At the SevenNet-l3i5 (machine-learned potential) level, ZrNb$_4$Co (space group P4/mmm, #123) (remark: without LO-TO splitting) shows a highest Γ-point phonon frequency of 206 cm-1.
At the r²SCAN level, Mn$_2$Al$_5$Ge$_5$ (space group Cmcm, #63) shows a V/N of 16 A^3/atom.
According to GGA-PBEsol, an I dopant on a Br site (I$_{Br}$) in Na$_3$SmBr$_6$ (space group R-3, #148) (with 8.33% iodine) has a density of states within about 0.4 eV of the Fermi energy of 0.681 states/eV per atom, a spin polarisation near the Fermi level of 93.51 %, a total spin moment m$_s$ of the cell of 10 μ_B and a largest local spin magnetic moment μ$_{spin}$ of 5.223 μ_B.
At the r²SCAN level, a neutral O vacancy in CdO (space group R3m) (site 3a at 0 0 0.53, O-rich) shows a Δμ$_{tot}$ of 0.0 μ_B.
At the HSE level, Ge$_4$SeTe$_3$ (space group Pmc2$_1$, #26) (biaxially strained by +1.5% in the (001) plane) shows a theoretical minimum direct band gap of 0.837 eV.
According to r²SCAN, an Ag dopant on a Mo site (Ag$_{Mo}$) in Mo$_2$GaC MAX phase (with 6.25% silver) has an a-axis lattice constant of 3.054 Å, a c-axis length of 13.23 Å, an avg. dopant–NN distance (3 neighbors) of 2.466 Å and a change in average atomic volume of 0.923 %.
According to r²SCAN, Ba$_4$Rh$_3$ZrO$_{12}$ (space group R-3m, #166) has an oxygen 2p occupation number per atom of 5.0 and an occupied O 2p band center relative to the Fermi level of -3.22 eV.
According to r²SCAN, NaMg$_2$V$_3$O$_{10}$ (space group P-1, #2) has a stiffness matrix element C$_{45}$ of 0.1 GPa, a stiffness matrix element C$_{46}$ of -3.2 GPa and a stiffness matrix element C$_{56}$ of -1.1 GPa.
According to v2-sregTM, Rh$_7$Cd (space group Fm-3m, #225) has a density of states within about 0.2 eV of the Fermi energy of 1.192 states/eV per atom.
At the r²SCAN level, Rh$_2$NiGe (space group Fm-3m, #225) shows a volume dependence of the magnetic moment, ∂ln m/∂ln V of 1.08 and a modulus of hydrostatic compression of 222 GPa.
At the r²SCAN level, ZrNiAl5 (space group P4/mmm) shows a theoretical band-gap energy of 0.0 eV.
According to r²SCAN, Sc$_5$Ga$_2$Bi$_2$ (space group Cmce, #64) has a total spin magnetization with SOC of 0.91 μB per formula unit.